Calculated properties

Within r2SCAN+rVV10, K3YAc2Se6 (space group C2/m, no. 12) is found to have a mean Bader basin volume (K) of 22.0 Å³, a mean Bader basin volume (Y) of 16.0 Å³, a mean Bader basin volume (Ac) of 25.7 Å³ and a mean Bader basin volume (Se) of 42.2 Å³.

Within r2SCAN, Nb3W13 (space group Amm2) is found to have a mean Bader basin volume (Nb) of 13.8 Å³ and a mean Bader basin volume (W) of 16.8 Å³.

Y3ScRu4 (space group P4/mmm) was studied in r2SCAN, where its mean Bader basin volume (Y) equals 14.2 Å³, its mean Bader basin volume (Sc) equals 10.4 Å³ and its mean Bader basin volume (Ru) equals 24.1 Å³.

BaLaMg2Rh (space group P4/mmm, no. 123) was studied in r2SCAN, where its mean Bader basin volume (Ba) equals 35.0 Å³, its mean Bader basin volume (La) equals 30.1 Å³, its mean Bader basin volume (Mg) equals 16.6 Å³ and its mean Bader basin volume (Rh) equals 54.2 Å³.

Ca2Fe3O8 (space group P-1, no. 2) was studied in r2SCAN+U, where its mean Bader basin volume (Ca) equals 12.2 Å³, its mean Bader basin volume (Fe) equals 7.2 Å³ and its mean Bader basin volume (O) equals 13.9 Å³.

Ba2ZnSb (space group Amm2, no. 38) was studied in r2SCAN+rVV10, where its mean Bader basin volume (Ba) equals 32.5 Å³, its mean Bader basin volume (Zn) equals 35.0 Å³ and its mean Bader basin volume (Sb) equals 47.4 Å³.

Ag2HfTe3 (space group C2/m, no. 12) was studied in r2SCAN+rVV10, where its mean Bader basin volume (Ag) equals 21.6 Å³, its mean Bader basin volume (Hf) equals 15.1 Å³ and its mean Bader basin volume (Te) equals 35.6 Å³.

Within r2SCAN, HfMnAl (space group Amm2, no. 38) is found to have a mean Bader basin volume (Hf) of 16.5 Å³, a mean Bader basin volume (Mn) of 17.5 Å³ and a mean Bader basin volume (Al) of 15.7 Å³.

Within r2SCAN, MnFe3 (space group I4/mmm, no. 139) is found to have a mean Bader basin volume (Mn) of 12.0 Å³ and a mean Bader basin volume (Fe) of 12.8 Å³.

Within r2SCAN+U, Ca3Mn2Si4O14 (space group C2/c, no. 15) is found to have a mean Bader basin volume (Ca) of 12.3 Å³, a mean Bader basin volume (Mn) of 8.1 Å³, a mean Bader basin volume (Si) of 2.8 Å³ and a mean Bader basin volume (O) of 14.8 Å³.

Cu2CdI2Br2 (space group P2, no. 3) was studied in r2SCAN+rVV10, where its mean Bader basin volume (Cu) equals 16.2 Å³, its mean Bader basin volume (Cd) equals 21.8 Å³, its mean Bader basin volume (I) equals 41.5 Å³ and its mean Bader basin volume (Br) equals 34.3 Å³.

BaCu2Au3 (space group P6/mmm, no. 191) was studied in r2SCAN, where its mean Bader basin volume (Ba) equals 24.9 Å³, its mean Bader basin volume (Cu) equals 13.5 Å³ and its mean Bader basin volume (Au) equals 22.7 Å³.